Simulation summary

PET-MAD-S 1.6 (machine-learned potential) gives the trigonal SrMg2F6 (11-20) surface [P-31m] (d_slab = 10.5 Å) a surface energy of 0.78 J/m2. r2SCAN+rVV10 predicts that the (100) surface of Hg3Te2Br2 [I213] has a surface energy of 0.36 J/m2. DFT (LDA) gives the hexagonal Ti2CSb (11-20) surface [P63/mmc] (d_slab = 8.0 Å) (remark: doubtful: it includes the strain energy of another functional's geometry) a surface energy of 2.04 J/m2. DFT (r2SCAN) predicts that the hexagonal Hf5Al3N (10-10) surface [P63/mcm] has a surface energy of 1.91 J/m2. r2SCAN+rVV10 gives the cubic ordered In0.875Al0.125Sb (311) surface [F-43m] a surface energy of 0.65 J/m2. DFT (r2SCAN) gives the L12 NbRu3 (311) surface (d_slab = 5.8 Å) a surface energy of 2.99 J/m2. DFT (r2SCAN) gives the tetragonal CeTh4O10 (105) surface [I4/mmm] a surface energy of 0.94 J/m2. DFT (r2SCAN) gives the (10-10) surface of Ti5Si3 [P63/mcm] (ending in Si over Ti) a surface energy of 2.28 J/m2. r2SCAN+rVV10 predicts that the orthorhombic Ba2BiInSeS4 (021) surface [Cmc21] (remark: perhaps lowered by a distortion) has a surface energy of 0.66 J/m2. DFT (r2SCAN) gives the (021) surface of SrFeTeO6 [C2] (remark: may be polar) a surface energy of 0.95 J/m2. PET-OMat-S (machine-learned potential) predicts that the orthorhombic Pd5Ni4 (001) surface [Immm] (d_slab = 10.8 Å) has a surface energy of 2.01 J/m2. DFT (r2SCAN) predicts that the monoclinic Sc3NiSi3 (20-1) surface [C2/m] (treated as non-magnetic) has a surface energy of 1.26 J/m2. DFT (r2SCAN) gives the orthorhombic Y2Ni2Sn (011) surface [Immm] (outermost layer a half layer of Sn, subsurface YNi) a surface energy of 1.34 J/m2. DFT (r2SCAN) gives the hexagonal AlTi2V2N3 (10-11) surface [P63/mmc] a surface energy of 2.00 J/m2. MACE-MPA-0+D3(BJ) (machine-learned potential) predicts that the orthorhombic SrCaZnP2 (100) surface [Cmc21] (d_slab = 8.2 Å) has a surface energy of 1.25 J/m2. DFT (PBEsol) gives the tetragonal MgZr2Rh (110) surface [P4mm] (d_slab = 4.6 Å) a surface energy of 1.57 J/m2.